{"compound": "Cs1 S4 Sb2", "space_group": "#2", "system": "conduction electrons", "method": "r2SCAN + SOC", "Seebeck coefficient at 900 K (doping 1e+18 per cm³) [μV/K]": -619, "Seebeck coefficient at 900 K (doping 1e+19 per cm³) [μV/K]": -421, "Seebeck coefficient at 900 K (doping 1e+20 per cm³) [μV/K]": -227, "Seebeck coefficient at 900 K (doping 1e+21 per cm³) [μV/K]": -69}
{"compound": "Ba3WO6", "space_group": "C2/m", "system": "electrons", "method": "HSE06 + SOC", "Seebeck coefficient at 900 K (doping 1e+18 per cm³) [μV/K]": -675, "Seebeck coefficient at 900 K (doping 1e+19 per cm³) [μV/K]": -478, "Seebeck coefficient at 900 K (doping 1e+20 per cm³) [μV/K]": -288, "Seebeck coefficient at 900 K (doping 1e+21 per cm³) [μV/K]": -131}
{"compound": "HgBr2", "space_group": "P-3m1", "system": "holes", "method": "HSE06 + SOC", "Seebeck coefficient at 900 K (doping 1e+18 per cm³) [μV/K]": 832, "Seebeck coefficient at 900 K (doping 1e+19 per cm³) [μV/K]": 634, "Seebeck coefficient at 900 K (doping 1e+20 per cm³) [μV/K]": 437, "Seebeck coefficient at 900 K (doping 1e+21 per cm³) [μV/K]": 250}
{"compound": "Al1 Ba1 Bi1 S4", "space_group": "#11", "system": "conduction electrons", "method": "r2SCAN + SOC", "Seebeck coefficient at 900 K (doping 1e+18 per cm³) [μV/K]": -773, "Seebeck coefficient at 900 K (doping 1e+19 per cm³) [μV/K]": -575, "Seebeck coefficient at 900 K (doping 1e+20 per cm³) [μV/K]": -376, "Seebeck coefficient at 900 K (doping 1e+21 per cm³) [μV/K]": -178}
{"compound": "MgIn2Te4", "space_group": "I-4", "system": "electrons", "method": "r2SCAN + SOC", "Seebeck coefficient at 900 K (doping 1e+18 per cm³) [μV/K]": -642, "Seebeck coefficient at 900 K (doping 1e+19 per cm³) [μV/K]": -447, "Seebeck coefficient at 900 K (doping 1e+20 per cm³) [μV/K]": -269, "Seebeck coefficient at 900 K (doping 1e+21 per cm³) [μV/K]": -128}
{"compound": "TbP", "space_group": "Fm-3m", "system": "electrons", "method": "HSE06 hybrid DFT", "Seebeck coefficient at 900 K (doping 1e+18 per cm³) [μV/K]": -13, "Seebeck coefficient at 900 K (doping 1e+19 per cm³) [μV/K]": -13, "Seebeck coefficient at 900 K (doping 1e+20 per cm³) [μV/K]": -18, "Seebeck coefficient at 900 K (doping 1e+21 per cm³) [μV/K]": -42}
{"compound": "Cu2 O3 Si1", "space_group": "#44", "system": "conduction electrons", "method": "HSE06 + SOC", "Seebeck coefficient at 900 K (doping 1e+18 per cm³) [μV/K]": -567, "Seebeck coefficient at 900 K (doping 1e+19 per cm³) [μV/K]": -370, "Seebeck coefficient at 900 K (doping 1e+20 per cm³) [μV/K]": -184}
{"compound": "Ga7Se10", "space_group": "R32", "system": "electrons", "method": "r2SCAN + SOC", "Seebeck coefficient at 900 K (doping 1e+18 per cm³) [μV/K]": -727, "Seebeck coefficient at 900 K (doping 1e+19 per cm³) [μV/K]": -529, "Seebeck coefficient at 900 K (doping 1e+20 per cm³) [μV/K]": -331, "Seebeck coefficient at 900 K (doping 1e+21 per cm³) [μV/K]": -139}
{"compound": "Br6 Cd1 K4", "space_group": "#167", "system": "conduction electrons", "method": "r2SCAN + SOC", "Seebeck coefficient at 900 K (doping 1e+18 per cm³) [μV/K]": -539, "Seebeck coefficient at 900 K (doping 1e+19 per cm³) [μV/K]": -342, "Seebeck coefficient at 900 K (doping 1e+20 per cm³) [μV/K]": -159}
{"compound": "beta-NbON", "system": "conduction electrons", "method": "r2SCAN + SOC", "Seebeck coefficient at 900 K (doping 1e+18 per cm³) [μV/K]": -792, "Seebeck coefficient at 900 K (doping 1e+19 per cm³) [μV/K]": -594, "Seebeck coefficient at 900 K (doping 1e+20 per cm³) [μV/K]": -398, "Seebeck coefficient at 900 K (doping 1e+21 per cm³) [μV/K]": -219}
{"compound": "ordered Ga0.5Al1.5O3", "space_group": "#148", "system": "conduction electrons", "method": "HSE06 + SOC", "Seebeck coefficient at 900 K (doping 1e+18 per cm³) [μV/K]": -512, "Seebeck coefficient at 900 K (doping 1e+19 per cm³) [μV/K]": -316, "Seebeck coefficient at 900 K (doping 1e+20 per cm³) [μV/K]": -138}
{"compound": "cubic SrF2", "space_group": "Fm-3m", "system": "electrons", "method": "HSE06 + SOC", "Seebeck coefficient at 900 K (doping 1e+18 per cm³) [μV/K]": -552, "Seebeck coefficient at 900 K (doping 1e+19 per cm³) [μV/K]": -355, "Seebeck coefficient at 900 K (doping 1e+20 per cm³) [μV/K]": -170}
{"compound": "B36 C1 Ca3 Si9", "space_group": "#160", "system": "conduction electrons", "method": "HSE06 + SOC", "Seebeck coefficient at 900 K (doping 1e+18 per cm³) [μV/K]": -600, "Seebeck coefficient at 900 K (doping 1e+19 per cm³) [μV/K]": -402, "Seebeck coefficient at 900 K (doping 1e+20 per cm³) [μV/K]": -210, "Seebeck coefficient at 900 K (doping 1e+21 per cm³) [μV/K]": -77}
{"compound": "ScNbNi2Sn2", "space_group": "R3m", "system": "holes", "method": "HSE06 + SOC", "Seebeck coefficient at 900 K (doping 1e+18 per cm³) [μV/K]": -150, "Seebeck coefficient at 900 K (doping 1e+19 per cm³) [μV/K]": 55, "Seebeck coefficient at 900 K (doping 1e+20 per cm³) [μV/K]": 332, "Seebeck coefficient at 900 K (doping 1e+21 per cm³) [μV/K]": 165}
{"compound": "As2 Rh1", "space_group": "#14", "system": "conduction electrons", "method": "HSE06 + SOC", "Seebeck coefficient at 900 K (doping 1e+18 per cm³) [μV/K]": 72, "Seebeck coefficient at 900 K (doping 1e+19 per cm³) [μV/K]": -367, "Seebeck coefficient at 900 K (doping 1e+20 per cm³) [μV/K]": -379, "Seebeck coefficient at 900 K (doping 1e+21 per cm³) [μV/K]": -190}
{"compound": "In1 Ni2 Sb1 Zr2", "space_group": "#122", "system": "p-type transport", "method": "HSE06 + SOC", "Seebeck coefficient at 900 K (doping 1e+18 per cm³) [μV/K]": -171, "Seebeck coefficient at 900 K (doping 1e+19 per cm³) [μV/K]": 10, "Seebeck coefficient at 900 K (doping 1e+20 per cm³) [μV/K]": 351, "Seebeck coefficient at 900 K (doping 1e+21 per cm³) [μV/K]": 184}
{"compound": "Ag1 In2 Sb1 Te2", "space_group": "#119", "system": "p-type transport", "method": "r2SCAN + SOC", "remark": "The undoped crystal's own electrons and holes change the coefficient by 10 μV/K or more up to 10¹⁹ per cm³ at 300 K, up to 10¹⁹ at 600 K and up to 10²⁰ at 900 K, and the second set's often at heavier doping and lower temperature too. Those values, of which some even have their sign reversed, hang on the gap, and on giving electrons and holes the same relaxation time. r2SCAN usually makes a gap too narrow. HSE06 gives these bands a gap of 0.28 eV", "Seebeck coefficient at 900 K (doping 1e+18 per cm³) [μV/K]": -61, "Seebeck coefficient at 900 K (doping 1e+19 per cm³) [μV/K]": 29, "Seebeck coefficient at 900 K (doping 1e+20 per cm³) [μV/K]": 200, "Seebeck coefficient at 900 K (doping 1e+21 per cm³) [μV/K]": 91}
{"compound": "GeP3", "space_group": "R-3m", "system": "holes", "method": "HSE06 + SOC", "Seebeck coefficient at 900 K (doping 1e+18 per cm³) [μV/K]": 8, "Seebeck coefficient at 900 K (doping 1e+19 per cm³) [μV/K]": 8, "Seebeck coefficient at 900 K (doping 1e+20 per cm³) [μV/K]": 8, "Seebeck coefficient at 900 K (doping 1e+21 per cm³) [μV/K]": 6}
{"compound": "As1 Ba1 F1 Zn1", "space_group": "#129", "system": "conduction electrons", "method": "HSE06 + SOC", "Seebeck coefficient at 900 K (doping 1e+18 per cm³) [μV/K]": -479, "Seebeck coefficient at 900 K (doping 1e+19 per cm³) [μV/K]": -308, "Seebeck coefficient at 900 K (doping 1e+20 per cm³) [μV/K]": -122}
{"compound": "ordered Mg0.2Hg0.8Te", "space_group": "#119", "system": "p-type transport", "method": "HSE06 + SOC", "Seebeck coefficient at 900 K (doping 1e+18 per cm³) [μV/K]": -105, "Seebeck coefficient at 900 K (doping 1e+19 per cm³) [μV/K]": 171, "Seebeck coefficient at 900 K (doping 1e+20 per cm³) [μV/K]": 205, "Seebeck coefficient at 900 K (doping 1e+21 per cm³) [μV/K]": 74}
{"compound": "InAl7N8", "space_group": "Cm", "system": "electrons", "method": "r2SCAN + SOC", "Seebeck coefficient at 900 K (doping 1e+18 per cm³) [μV/K]": -482, "Seebeck coefficient at 900 K (doping 1e+19 per cm³) [μV/K]": -287, "Seebeck coefficient at 900 K (doping 1e+20 per cm³) [μV/K]": -117}
{"compound": "C1 N2 O2 Y2", "space_group": "#194", "system": "conduction electrons", "method": "r2SCAN + SOC", "Seebeck coefficient at 900 K (doping 1e+18 per cm³) [μV/K]": -658, "Seebeck coefficient at 900 K (doping 1e+19 per cm³) [μV/K]": -461, "Seebeck coefficient at 900 K (doping 1e+20 per cm³) [μV/K]": -273, "Seebeck coefficient at 900 K (doping 1e+21 per cm³) [μV/K]": -133}
{"compound": "CaB6", "space_group": "Pm-3m", "system": "holes", "method": "r2SCAN + SOC", "remark": "The undoped crystal's own electrons and holes change the coefficient by 10 μV/K or more up to 10²⁰ per cm³ at 300 K, up to 10²⁰ at 600 K and up to 10²⁰ at 900 K, and the second set's often at heavier doping and lower temperature too. Those values hang on the overlap, and on giving electrons and holes the same relaxation time. r2SCAN can close a real gap. HSE06 gives these bands a gap of 0.37 eV", "Seebeck coefficient at 900 K (doping 1e+18 per cm³) [μV/K]": 17, "Seebeck coefficient at 900 K (doping 1e+19 per cm³) [μV/K]": 23, "Seebeck coefficient at 900 K (doping 1e+20 per cm³) [μV/K]": 78, "Seebeck coefficient at 900 K (doping 1e+21 per cm³) [μV/K]": 95}
{"compound": "Na6Be8O11", "space_group": "P-1", "system": "electrons", "method": "r2SCAN + SOC", "Seebeck coefficient at 900 K (doping 1e+18 per cm³) [μV/K]": -569, "Seebeck coefficient at 900 K (doping 1e+19 per cm³) [μV/K]": -372, "Seebeck coefficient at 900 K (doping 1e+20 per cm³) [μV/K]": -185, "Seebeck coefficient at 900 K (doping 1e+21 per cm³) [μV/K]": -51}